First-principles data

According to PET-MAD-S 1.6 (machine-learned potential), CuLi₂F₃ [I4/mmm] (remark: doubtful: it relaxed to a cell whose proportions differ from the given one's by over 8%) has a unit cell volume of 115.4 Å³ and a number of formula units Z of 2. At the PET-OMat-S (machine-learned potential) level, LiAg [I41/amd] shows a volume of the conventional unit cell (8 atoms) of 131.7 Å³. According to r2SCAN, Be₂Ge₂AsP₃ [C2] has a cell volume of 288.3 Å³ and a number of formula units Z of 2. At the HSE06 level, CrCuSe₄ [P2/m] shows a unit cell volume of 127.7 Å³ and a number of formula units Z of 1. According to r²SCAN+U, Ta9VO25 [I-4] has a cell volume of 947.8 Å³ and a number of formula units Z of 2. At the r2SCAN level, MgNiP [P-6m2] shows a unit cell volume (Z = 1) of 44.08 Å³. At the SevenNet-0 (machine-learned potential) level, vacancy-ordered double perovskite Rb₂ZrCl₆ shows a volume of the unit cell of 1139 Å³ and a number of atoms in the cell of 36. At the HSE06 level, VNb₂CN₂ [I4/mmm] shows a conventional cell volume of 123.0 Å³ and a number of atoms in the cell of 12. At the SevenNet-0 (machine-learned potential) level, Pt₈In₂Te [P4/mmm] shows a volume of the unit cell (Z = 1) of 193.7 Å³ and a volume per atom of 17.61 Å³. According to r2SCAN, Ac₂O₃ [Cmcm] has a unit cell volume of 737.6 Å³ and a number of atoms in the cell of 40. At the PBE level, BaMgSeTe [R3m] shows a cell volume V (hexagonal axes) of 379.7 Å³ and a number of atoms in the cell of 12. At the PBEsol level, Cs₂TeI₄ [I4/mmm] shows a unit cell volume of 707.7 Å³ and a number of atoms in the cell of 14.